Ca3Sn (space group P63/m) | r²SCAN | N_3d(EF) of Ca in states/(eV·Ca atom) 0.29 | N_5s(EF) of Sn in states/(eV·Sn atom) 0.002 | N_5p(EF) of Sn in states/(eV·Sn atom) 0.051
Pd3Zn (space group Pm-3m) | r²SCAN | N_4d(EF) of Pd in states/(eV·Pd atom) 1.11 | N_3d(EF) of Zn in states/(eV·Zn atom) 0.015
AgSn2Sb (space group R-3m) | r²SCAN+rVV10 | N_4d(EF) of Ag in states/(eV·Ag atom) 0.044 | N_5s(EF) of Sn in states/(eV·Sn atom) 0.077 | N_5p(EF) of Sn in states/(eV·Sn atom) 0.45 | N_5s(EF) of Sb in states/(eV·Sb atom) 0.046 | N_5p(EF) of Sb in states/(eV·Sb atom) 0.28
Y₂Mn₃Si₅ (space group Cm) | r²SCAN | N_4d(EF) of Y in states/(eV·Y atom) 0.40 | N_3d(EF) of Mn in states/(eV·Mn atom) 0.81 | N_3p(EF) of Si in states/(eV·Si atom) 0.12
FePd6Pt3 (space group P21/m) | r²SCAN | N_3d(EF) of Fe in states/(eV·Fe atom) 0.48 | N_4d(EF) of Pd in states/(eV·Pd atom) 0.84 | N_5d(EF) of Pt in states/(eV·Pt atom) 1.26
ordered Hf₀.₅Ti₀.₅Ru (space group Fm3̄m) | r²SCAN | N_5d(EF) of Hf in states/(eV·Hf atom) 0.11 | N_3d(EF) of Ti in states/(eV·Ti atom) 0.17 | N_4d(EF) of Ru in states/(eV·Ru atom) 0.11
La₂Ag₄ZnAl₃ (space group P4̄m2) | r²SCAN | N_5d(EF) of La in states/(eV·La atom) 1.49 | N_4f(EF) of La in states/(eV·La atom) 0.10 | N_4d(EF) of Ag in states/(eV·Ag atom) 0.086 | N_3d(EF) of Zn in states/(eV·Zn atom) 0.010 | N_3p(EF) of Al in states/(eV·Al atom) 0.78
Hf₂MoAg (space group P4/mmm) | r²SCAN | N_5d(EF) of Hf in states/(eV·Hf atom) 0.71 | N_4d(EF) of Mo in states/(eV·Mo atom) 0.81 | N_4d(EF) of Ag in states/(eV·Ag atom) 0.079
WNi₃Rh₄ (space group Pmma) | r²SCAN | N_5d(EF) of W in states/(eV·W atom) 0.48 | N_3d(EF) of Ni in states/(eV·Ni atom) 1.29 | N_4d(EF) of Rh in states/(eV·Rh atom) 0.82
Ba2Mg4Ge3Si (space group P-4m2) | r²SCAN | N_5d(EF) of Ba in states/(eV·Ba atom) 0.15 | N_4s(EF) of Ge in states/(eV·Ge atom) 0.019 | N_4p(EF) of Ge in states/(eV·Ge atom) 0.50 | N_3p(EF) of Si in states/(eV·Si atom) 0.39
Zr₃PdPtAuZn₃ (space group P6̄) | r²SCAN | N_4d(EF) of Zr in states/(eV·Zr atom) 1.15 | N_4d(EF) of Pd in states/(eV·Pd atom) 0.16 | N_5d(EF) of Pt in states/(eV·Pt atom) 0.20 | N_5d(EF) of Au in states/(eV·Au atom) 0.080 | N_3d(EF) of Zn in states/(eV·Zn atom) 0.010
Pd₄GaSn (space group Pnma) | r²SCAN | N_4d(EF) of Pd in states/(eV·Pd atom) 0.21 | N_4s(EF) of Ga in states/(eV·Ga atom) 0.098 | N_4p(EF) of Ga in states/(eV·Ga atom) 0.34 | N_5s(EF) of Sn in states/(eV·Sn atom) 0.095 | N_5p(EF) of Sn in states/(eV·Sn atom) 0.38
CaLaPtCu (space group F4̄3m) | r²SCAN | N_3d(EF) of Ca in states/(eV·Ca atom) 0.32 | N_5d(EF) of La in states/(eV·La atom) 1.19 | N_4f(EF) of La in states/(eV·La atom) 0.086 | N_5d(EF) of Pt in states/(eV·Pt atom) 0.18 | N_3d(EF) of Cu in states/(eV·Cu atom) 0.10
MgV₂Ru₃ (space group P4/mmm) | r²SCAN | N_3d(EF) of V in states/(eV·V atom) 0.88 | N_4d(EF) of Ru in states/(eV·Ru atom) 0.23
Ca₂Ni₅Si₄ (space group Fmmm) | r²SCAN | N_3d(EF) of Ca in states/(eV·Ca atom) 0.42 | N_3d(EF) of Ni in states/(eV·Ni atom) 0.64 | N_3p(EF) of Si in states/(eV·Si atom) 0.47
Ti₆MoIn₅ (space group C2/m) | r²SCAN | N_3d(EF) of Ti in states/(eV·Ti atom) 0.94 | N_4d(EF) of Mo in states/(eV·Mo atom) 0.42 | N_5s(EF) of In in states/(eV·In atom) 0.015 | N_5p(EF) of In in states/(eV·In atom) 0.16
Ti₅TaPt₂ (space group P4̄m2) | r²SCAN | N_3d(EF) of Ti in states/(eV·Ti atom) 0.78 | N_5d(EF) of Ta in states/(eV·Ta atom) 0.69 | N_5d(EF) of Pt in states/(eV·Pt atom) 0.20
Ba₂IrPdIn₄ (space group Amm2) | r²SCAN | N_5d(EF) of Ba in states/(eV·Ba atom) 0.39 | N_5d(EF) of Ir in states/(eV·Ir atom) 0.56 | N_4d(EF) of Pd in states/(eV·Pd atom) 0.13 | N_5s(EF) of In in states/(eV·In atom) 0.060 | N_5p(EF) of In in states/(eV·In atom) 0.42
Tm₄Zn₅Ge₆ (space group Cmc2₁) | r²SCAN | N_5d(EF) of Tm in states/(eV·Tm atom) 0.10 | N_3d(EF) of Zn in states/(eV·Zn atom) 0.004 | N_4s(EF) of Ge in states/(eV·Ge atom) 0.007 | N_4p(EF) of Ge in states/(eV·Ge atom) 0.080
Ni2IrPd (space group Pmmm) | r²SCAN | N_3d(EF) of Ni in states/(eV·Ni atom) 0.86 | N_5d(EF) of Ir in states/(eV·Ir atom) 1.07 | N_4d(EF) of Pd in states/(eV·Pd atom) 0.59
ordered LaZn₂Sn₀.₅Ge₁.₅ (space group P4̄m2) | r²SCAN | N_5d(EF) of La in states/(eV·La atom) 0.52 | N_4f(EF) of La in states/(eV·La atom) 0.16 | N_3d(EF) of Zn in states/(eV·Zn atom) 0.008 | N_5s(EF) of Sn in states/(eV·Sn atom) 0.053 | N_5p(EF) of Sn in states/(eV·Sn atom) 0.25 | N_4s(EF) of Ge in states/(eV·Ge atom) 0.040
LaPdBi (space group P6₃/mmc) | r²SCAN+rVV10 | N_5d(EF) of La in states/(eV·La atom) 0.24 | N_4f(EF) of La in states/(eV·La atom) 0.013 | N_4d(EF) of Pd in states/(eV·Pd atom) 0.053 | N_6s(EF) of Bi in states/(eV·Bi atom) 0.005 | N_6p(EF) of Bi in states/(eV·Bi atom) 0.022
Zr₇Ag (space group Fm3̄m) | r²SCAN | N_4d(EF) of Zr in states/(eV·Zr atom) 1.69 | N_4d(EF) of Ag in states/(eV·Ag atom) 0.14
Sc₅CSe₂ (space group Pbam) | r²SCAN | N_3d(EF) of Sc in states/(eV·Sc atom) 0.76 | N_2p(EF) of C in states/(eV·C atom) 0.097 | N_4p(EF) of Se in states/(eV·Se atom) 0.040